| formula | symmetry | method | remark | result |
|---|---|---|---|---|
| Rb6Ba4Ni5Ir5O30 | R-3m | r²SCAN | - | net magnetic moment 5.09 μB/formula unit |
| BaMnAsF | P4/nmm | r²SCAN+U | - | net moment 0.00 μB/formula unit |
| CrRbF₄ | P4/mmm, tetragonal | r²SCAN+U | - | magnetic moment 0.00 μB/formula unit |
| ThCr2Si2-type Co₂LaP₂ | - | r²SCAN+SOC | other calculations of this phase find no net moment | net moment per formula unit 1.29 μB |
| UBeBa₂O₆ | Fm3̄m, cubic | r²SCAN+U | - | total magnetic moment per formula unit 0.00 Bohr magnetons |
| TaMn2Al | Fm-3m | GGA-PBEsol | - | net moment 1.99 μB/formula unit |
| V₂Li₄O₇ | P2₁2₁2₁, orthorhombic | r²SCAN | - | net moment 0.00 μB/formula unit |
| TaSe | R-3m | r²SCAN | - | magnetic moment 0.00 μB per formula unit |
| Hf3O | R-3c | GGA-PBEsol | - | magnetic moment 0.00 μB/formula unit |
| WCr₅Sc₄O₂₄ | Cmm2, orthorhombic | r²SCAN | - | magnetic moment 0.00 μB/formula unit |
| MoCuO₄ | Cmcm, orthorhombic | r²SCAN+U | - | total magnetic moment 0.00 μB/formula unit |
| CeCs₂O₃ | Cmc2₁, orthorhombic | r²SCAN | - | total magnetic moment per formula unit 0.00 Bohr magnetons |
| ThCa₂Te₄ | Cmmm, orthorhombic | r²SCAN | - | magnetic moment per formula unit 0.00 μB |
| Ge₂Ta₂O₇ | Cmc2₁, orthorhombic | HSE | - | magnetic moment per formula unit 0.00 μB |
| NaCl-type LaN | - | GGA-PBE | - | total spin moment 0.00 μB/formula unit |
| Mn2Co4AlGe | P4/mmm | r²SCAN | another spin order may be lower | total magnetic moment 9.13 μB/formula unit |
| NiAs-type TiTe | - | GGA-PBEsol | - | total spin moment per formula unit 0.00 μB |
| CrOF₂ | C2/c, monoclinic | r²SCAN+U+rVV10 | - | magnetic moment 2.0 μB/formula unit |
| Mn₅NaO₈ | Pmna, orthorhombic | r²SCAN | another spin order may be lower | total spin moment 20.01 μB per formula unit |
| Rb₃AsSe₄ | Pnma, orthorhombic | r²SCAN | - | total magnetic moment per formula unit 0.00 μB |
| Sr2ScUO6 | I4/m | GGA-PBE | - | magnetic moment 1.0 μB/formula unit |
| V₂CAs | P6₃/mmc, hexagonal | r²SCAN+rVV10 | - | net moment 0.00 μB/formula unit |
| YBe₂(BO₃)₂(OH)·H₂O | P1, triclinic | r²SCAN+rVV10 | - | total magnetic moment 0.00 μB/formula unit |
| NaMg2PdPt2 | P4/mmm | r²SCAN | - | magnetic moment per formula unit 0.00 μB |
| HfTaRu2O8 | C2/m | GGA-PBEsol | another spin order may be lower | net moment per formula unit 1.23 μB |
| InPt₂Na₂ | C2/c, monoclinic | r²SCAN | - | magnetic moment 0.00 μB/formula unit |
| PuB₂C | R3̄m, rhombohedral | r²SCAN | - | magnetic moment 4.67 μB/formula unit |
| TaScSrBaO₆ | I4̄, tetragonal | r²SCAN | - | total spin moment per formula unit 0.00 μB |
| AlLiSe₂ | I4̄2d, tetragonal | r²SCAN | - | total spin moment 0.00 μB/formula unit |
| WAlO₄F | C2/c, monoclinic | r²SCAN | - | total magnetic moment 0.00 μB per formula unit |
| HfCrCN | I4̄m2, tetragonal | GGA-PBEsol | doubtful: it relaxed to a cell whose proportions differ from the given one's by over 8%; another spin order may be lower | magnetic moment 2.18 μB per formula unit |
| YNaCs₂Cl₆ | Fm3̄m, cubic | HSE | - | net magnetic moment 0.00 μB per formula unit |